| Compound | Space group | Functional | Remark | Result |
|---|---|---|---|---|
| EuTl2 | P63/mmc | DFT-r2SCAN | - | conventional cell volume (Z = 2) 180.1 Å³ |
| SrSn(PO$_{4}$)$_{2}$ | P$\bar{3}$ | DFT-r2SCAN | - | conventional cell volume 153.4 Å³; number of formula units Z 1; volume per atom 12.78 Å³ |
| MgP$_{2}$N$_{4}$ | I$\bar{4}$2d | DFT-r2SCAN | - | conventional cell volume 268.0 Å³; number of formula units Z 4 |
| hafnium oxide (HfO$_{2}$) | C2/m | DFT-PBEsol | - | conventional cell volume 259.3 Å³; number of formula units Z 6 |
| Ba$_{3}$NCl$_{3}$ | C2/m | r²SCAN+rVV10 | - | conventional cell volume (Z = 4) 893.8 Å³ |
| Mg$_{2}$Pd$_{3}$Sn$_{2}$ | R3m | PET-OMat-S (machine-learned potential) | - | conventional cell volume (hexagonal axes) 398.9 Å³; number of atoms in the cell 21 |
| NaLaNb$_{2}$O$_{6}$ | P4/mmm | MACE-MPA-0 (machine-learned potential) | - | conventional cell volume 132.6 Å³; number of formula units Z 1 |
| K$_{5}$CuO$_{2}$(O$_{2}$) | Cc | r²SCAN+U | - | conventional cell volume (40 atoms) 775.6 Å³ |
| CoCuPt | P63/mmc | DFT-PBE | - | conventional cell volume (Z = 2) 79.67 Å³ |
| AgSc4Zr | P4/mmm | rMS-RPBEl | - | conventional cell volume 141.7 Å³; number of formula units Z 1 |
| Sn2Ge | Fm-3m | DFT-PBEsol | - | conventional cell volume (12 atoms) 323.2 Å³; volume per atom 26.93 Å³ |
| Co$_{2}$AlGa | Fm$\bar{3}$m | PET-OMat-S (machine-learned potential) | - | conventional cell volume 188.2 Å³; number of formula units Z 4; volume per atom 11.76 Å³ |
| RbVO2 | P4/mmm | DFT-PBE | - | conventional cell volume (Z = 1) 60.79 Å³ |
| Mn$_{5}$NiO$_{8}$ | R$\bar{3}$m | DFT-PBE | not the ground state | conventional cell volume (hexagonal axes) 464.3 Å³; number of formula units Z 3 |
| Ni14PtSn | Amm2 | DFT-r2SCAN | - | conventional cell volume (Z = 2) 369.3 Å³ |
| Pr5OsTl2 | Pbam | DFT-r2SCAN | - | conventional cell volume 493.9 Å³; number of formula units Z 2 |
| NaLi$_{4}$F$_{5}$ | C2/m | DFT-HSE06 | - | conventional cell volume 181.4 Å³; number of formula units Z 2 |
| ScHf$_{2}$Ir$_{3}$ | P4/mmm | DFT-r2SCAN | - | conventional cell volume 102.7 Å³; number of formula units Z 1 |
| Rb2AuAgSe2 | C2/m | BEEF-vdW | - | conventional cell volume (Z = 2) 466.7 Å³ |
| CaAgZnSi$_{2}$ | I$\bar{4}$m2 | mBEEF | - | conventional cell volume (10 atoms) 184.5 Å³; volume per atom 18.45 Å³ |
| LiVPtCd | F$\bar{4}$3m | HSE12+SOC | - | conventional cell volume 236.9 Å³; number of formula units Z 4 |
| AlBN$_{2}$ | Cm | PBE+D3(BJ) | - | conventional cell volume 129.2 Å³; number of formula units Z 4 |
| HfTa$_{3}$ | P4/mmm | DFT-r2SCAN | - | conventional cell volume (4 atoms) 75.59 Å³ |
| GeAs$_{2}$S$_{2}$Te$_{2}$ | R3m | rev-vdW-DF2 | - | conventional cell volume (hexagonal axes, 21 atoms) 499.0 Å³ |
| zinc silicon nitride (ZnSiN$_{2}$) | P$\bar{6}$m2 | r²SCAN+rVV10 | - | conventional cell volume (Z = 1) 45.65 Å³ |
| KLiBi$_{2}$O$_{4}$ | C2 | rev-vdW-DF2 | - | conventional cell volume 280.6 Å³; number of formula units Z 2 |
| Sc$_{4}$Co$_{2}$Ir | R$\bar{3}$m | DFT-r2SCAN | - | conventional cell volume (hexagonal axes, 21 atoms) 371.7 Å³ |
| HfCoGa5 | P4/mmm | DFT-r2SCAN | - | conventional cell volume 109.6 Å³; number of atoms in the cell 7; volume per atom 15.66 Å³ |
| Ti$_{2}$VTe$_{6}$ | C2/m | r²SCAN+rVV10 | - | conventional cell volume 482.9 Å³; number of atoms in the cell 18; volume per atom 26.83 Å³ |
| MnGa$_{2}$Si$_{3}$ | C2/m | DFT-r2SCAN | - | conventional cell volume (Z = 24) 2536 Å³; volume per atom 17.61 Å³ |
| dicalcium silicate (Ca$_{2}$SiO$_{4}$) | Pbcm | DFT-r2SCAN | - | conventional cell volume (Z = 4) 366.5 Å³ |
| MgSbF$_{5}$ | P$\bar{1}$ | r²SCAN+rVV10 | - | conventional cell volume (14 atoms) 193.5 Å³ |